La(CN2)F [Cmcm, orthorhombic] (T = 300 K) was studied in r2SCAN meta-GGA, where its lattice thermal conductivity equals 3.0 W/(m K), its isotopically pure lattice thermal conductivity equals 3.0 W/(m K), its lattice thermal conductivity in 100 nm grains equals 2.4 W/(m K), its lattice thermal diffusivity equals 1.3 mm²/s, its isochoric heat capacity equals 2.28 MJ/(m³ K) and its heat capacity weighted anharmonic linewidth percent of frequency equals 3.3. Within r2SCAN meta-GGA, Ba2AgAuO4 [C2/m] (remark: doubtful) is found to have a mean electronic relative permittivity of 6.775 and a long-wavelength refractive index (mean over directions) of 2.603.